First-principles data

At the r2SCAN+rVV10 level, K2MgUS4 in P2/m shows a m_e* of 3.40 m0.
At the r2SCAN with HSE06's shift level, melt-quenched amorphous tantalum germanium zinc oxide (Ge/(Ta+Ge+Zn) = 0.4, Zn/(Ta+Ge+Zn) = 0.05) (remark: a learned potential made the glass) shows a theoretical Tauc gap of 4.878 eV and an optical constant n at 633 nm of 1.922.